Computed values

formula  space group  case  functional  remark  result
C16H16N2O2S  P-1  -  r²SCAN+rVV10  -  hole effective mass along [100] 2.2 mₑ; hole effective mass at 3 degrees from the crystallographic c direction 17 mₑ
lanthanum diphosphide  No. 9  p-type transport  r²SCAN+SOC  The undoped crystal's own electrons and holes change the coefficient by 10 μV/K or more up to 10¹⁸ per cm³ at 600 K and up to 10¹⁹ at 900 K, and the second set's often at heavier doping and lower temperature too. Those values, of which some even have their sign reversed, hang on the gap, and on giving electrons and holes the same relaxation time. r2SCAN usually makes a gap too narrow. HSE06 gives these bands a gap of 1.02 eV  max. power factor/τ (T = 300 K) 2.8 ×10¹⁰ W/(m K² s); max. power factor/τ (T = 600 K) 5.2 ×10¹⁰ W/(m K² s); max. power factor/τ (T = 900 K) 6.7 ×10¹⁰ W/(m K² s)
Mg8Pd2Ag  Cm  -  r2SCAN  -  Pd 4d PDOS per atom integrated over occupied states 9.7; occupied Pd 4d band center relative to the Fermi level -3.24 eV; Ag 4d PDOS per atom integrated over occupied states 9.9; occupied Ag 4d band center relative to the Fermi level -5.57 eV
FeCo5Ge3  No. 193  -  r2SCAN  -  magnetic moment per atom 0.50 Bohr magnetons per atom
InSe (0001) [P63/mmc]/Y2SiO5 (10-1)  -  -  r²SCAN+rVV10 with HSE06 band edges  -  valence band offset Ev(film) − Ev(substrate) 2.02 eV; conduction band offset Ec(film) − Ec(substrate) -3.42 eV
RbCaF3 (110)/Si (110) interface  -  -  r²SCAN+rVV10  -  work of separation 1.08 J m-2; closest atomic contact across the interface 1.71 Å; interface dipole (ID) -1.75 eV
Y2Al3Si2  C2/m  -  r2SCAN  -  per-axis rms displacement of Y atoms from equilibrium at 298 K 0.067 Å; per-axis rms displacement of Al atoms from equilibrium at 298 K 0.091 Å; per-axis rms displacement of Si atoms from equilibrium at 298 K 0.074 Å
AlVO4  I-4  (112) surface, ending in half a plane of O over AlV, from the bulk band edges  HSE06  -  CBM depth below vacuum 4.68 eV
monoclinic strontium metaniobate  -  -  r2SCAN  -  elastic tensor component C11 160 GPa; elastic tensor component C12 82.7 GPa; elastic tensor component C13 80.0 GPa; elastic tensor component C22 197 GPa; elastic tensor component C23 97.4 GPa; elastic tensor component C33 210 GPa
Mg3Ag2Zn2P4  No. 164  -  r2SCAN  -  resistivity × MFP, worst axis 302 ×10⁻¹⁶ Ω m²
Cd2InSbO6  No. 146  ε_[0001] = +2.25%, uniaxial  PBEsol  -  volume per atom 12.7 A^3/atom
Ti2Ge  No. 62  -  r2SCAN  -  ΔHf -0.63 eV/atom
Rb2PbSe2O8  No. 166  -  PBEsol  -  lowest optical phonon frequency at Γ (imaginary shown as negative) -35.10 cm-1; direction-averaged optical dielectric constant 3.313; direction-averaged n(0) 1.820; optical birefringence (extraordinary minus ordinary) -0.108
Cd3Zn2Se2Te3  No. 44  biaxial ε∥ = +2%, (010) plane  Stillinger-Weber (force field)  -  lowest optical phonon frequency at Γ (imaginary shown as negative) 44.32 cm-1
Th2CBr3  No. 12  -  r²SCAN+rVV10  -  principal EFG component Vzz at the C site 0.46 ×10²¹ V/m²; asymmetry parameter η of the C EFG tensor 0.91
Na5Nd4Si4O16F  No. 82  Mg-on-Nd substitution  DD-RSH-CAM  further charges may be stable; 4f levels left out  acceptor ionization energy (0/-) 2.65 eV; acceptor level (0/-) below Ec 5.78 eV